CaZnSi3O8 [P-1, #2], conduction-band electrons by r2SCAN with spin–orbit coupling -> Seebeck coefficient S at room temperature and doping concentration 1e+18 cm⁻³ -403 μV/K, Seebeck coefficient S at room temperature and doping concentration 1e+19 cm⁻³ -212 μV/K, Seebeck coefficient S at room temperature and doping concentration 1e+20 cm⁻³ -68 μV/K